Computed values

formula; symmetry; functional; result
AuCuSb2; P-3m1; PET-MAD-S 1.6 (machine-learned potential); "cell volume V 85.71 Å³; number of formula units Z 1"
CuZnAuSiTe4; I-4; HSE06+D3; "cell volume V (Z = 2) 425.3 Å³; volume per atom 26.58 Å³"
YPd2Si2; I4/mmm; MACE-MPA-0 (machine-learned potential); "cell volume V 171.9 Å³; number of formula units Z 2"
Ba2CdB2O6; C2/m; MACE-MPA-0 (machine-learned potential); cell volume V (Z = 2) 316.0 Å³
MoGeSi; I4mm; PET-OMat-S (machine-learned potential); cell volume V (6 atoms) 86.63 Å³
Au3Zn; Immm; DFT-PBEsol; "cell volume V 131.6 Å³; number of atoms in the cell 8"
antifluorite Mg2Sn; Fm-3m; vdW-DF2; cell volume V (12 atoms) 333.0 Å³
Tl2Ni3CoS6; P-3m1; DFT (r2SCAN); cell volume V (12 atoms) 218.5 Å³
InSn; Pmmn; DFT-PBEsol; "cell volume V (Z = 2) 104.3 Å³; volume per atom 26.08 Å³"
Sb4Se4TeS; P2/m; HSE06+D3(BJ); "cell volume V 256.9 Å³; number of formula units Z 1; volume per atom 25.69 Å³"
MnVF6; P21/c; DFT (r2SCAN); cell volume V (16 atoms) 205.9 Å³
orthorhombic NiGe; Pnma; AM05; cell volume V (8 atoms) 104.7 Å³
MgGa2Te4; P-42m; r2SCAN+rVV10; "cell volume V 222.7 Å³; number of atoms in the cell 7"
Ni3Bi2S2; R-3m; DFT (r2SCAN); cell volume V (hexagonal axes, 21 atoms) 468.5 Å³
RbNa2ScF6; P63; DFT (r2SCAN); "cell volume V 317.0 Å³; number of atoms in the cell 20"
Zn2HfTiN4; P2/m; DFT (r2SCAN); "cell volume V 83.88 Å³; number of formula units Z 1"
CaHg2Te3; Cc; r2SCAN+rVV10; "cell volume V (24 atoms) 771.8 Å³; volume per atom 32.16 Å³"
La2LuScO6; P3m1; DFT (r2SCAN); "cell volume V 142.4 Å³; number of atoms in the cell 10"
tetragonal LiYO2; -; DFT-PBEsol; "cell volume V 200.6 Å³; number of formula units Z 4"
hexagonal close-packed Ir; -; PET-OMat-S (machine-learned potential); "cell volume V (2 atoms) 29.13 Å³; volume per atom 14.56 Å³"
Ti2TaNi2PdGe3; Amm2; DFT-PBE; cell volume V (18 atoms) 267.2 Å³
Mg3VN2Se2; Pc; r2SCAN+rVV10; "cell volume V 1294 Å³; number of atoms in the cell 80; volume per atom 16.18 Å³"
ordered Nb3Al0.5In0.5; Pm-3; MACE-MPA-0 (machine-learned potential); "cell volume V 146.5 Å³; number of atoms in the cell 8"
Au2AsPO8; P-4; hybrid DFT (HSE06); cell volume V (12 atoms) 159.6 Å³
Cs2ZnSnSe4; C2/c; r2SCAN+rVV10; "cell volume V 2137 Å³; number of atoms in the cell 64"
Fr4TlBr5; R-3m; r2SCAN+rVV10; "cell volume V (hexagonal axes, Z = 3) 1402 Å³; volume per atom 46.72 Å³"
Fe3Pt4Cu; P4/mmm; DFT (r2SCAN); "cell volume V (Z = 1) 110.6 Å³; volume per atom 13.83 Å³"
HgZnSSe; R3m; DFT-PBEsol; "cell volume V (hexagonal axes) 285.7 Å³; number of formula units Z 3"
LiAgGa2S4; I-42m; DFT-PBEsol; "cell volume V (Z = 2) 322.5 Å³; volume per atom 20.16 Å³"
VBi6P4; P63mc; DFT-PBE; "cell volume V (22 atoms) 662.4 Å³; volume per atom 30.11 Å³"
NbRhSb; Pnma; DFT (r2SCAN); "cell volume V 213.5 Å³; number of formula units Z 4; volume per atom 17.79 Å³"
Hg2MoO4; C2/c; hybrid DFT (HSE06); "cell volume V 503.7 Å³; number of formula units Z 4"